DFT results

Compound	Symmetry	Case	Method	Remark	Result
KYbB<sub>4</sub>H<sub>16</sub>	C2/c, #15	-	r²SCAN	-	mean K Bader volume 22.1 Å^3; mean Yb Bader volume 13.3 Å^3; mean B Bader volume 3.9 Å^3; mean H Bader volume 11.2 Å^3
SnO	P4/nmm	S migration by the interstitial mechanism, tetragonal, charge 0	r²SCAN	-	migration barrier in the (0 0 1) plane 1.06 eV; three-dimensional diffusion barrier (upper limit) 2.84 eV
orthorhombic MnGeN<sub>2</sub>	-	calculated at 600 K	r²SCAN	-	size of cubic forces relative to harmonic forces in per cent for classical thermal motion 22; percent of heat-carrying phonon scattering due to four-phonon processes 11; percentage contribution of tunneling to thermal conductivity 2
Mg<sub>2</sub>SSe	P-4m2, #115	uniaxial [001] strain of -1.2%	DFT-LDA	-	strain energy per atom 0.270 meV per atom; applied uniaxial stress (σ > 0 for tension) -0.287 GPa
Ba2YTaO6	Fm-3m	Ti on Ta's site	HSE	The perfect crystal gains by a distortion that a defect or a carrier set off in another calculation, so it is probably unstable at 0 K, and these numbers are for the undistorted form	ε(+/−) − E<sub>v</sub> 0.98 eV; E<sub>c</sub> − ε(+/−) 3.99 eV; ε(−/2−) − E<sub>v</sub> 4.68 eV; E<sub>c</sub> − ε(−/2−) 0.28 eV
CdAgAsO<sub>4</sub>	Fdd2, #43	-	r2SCAN + spin-orbit coupling	-	valence-band spin splitting 18 meV; energy separation of the spin-split conduction bands 0.00 meV
FeMgFrF<sub>6</sub>	Imma, #74	-	r2SCAN+U shifted to the HSE06 gap	-	direct absorption onset at α = 1 μm⁻¹ 5.58 eV; computed absorption onset energy minus bandgap 0.42 eV; direct absorption onset at α = 10 μm⁻¹ 5.71 eV; α at 589 nm (direct transitions only) 0.00 per μm; theoretical maximum power conversion efficiency of a 0.5 μm thick solar cell from direct absorption 0.0 %
Bi<sub>2</sub>Eu<sub>3</sub>S<sub>4</sub>F<sub>4</sub>	I4/mmm, #139	sheet, thickness 1 layer	rVV10	-	spin polarization ratio near the Fermi energy 92.12 %; maximum spin magnetic moment on a single atom 6.657 μ_B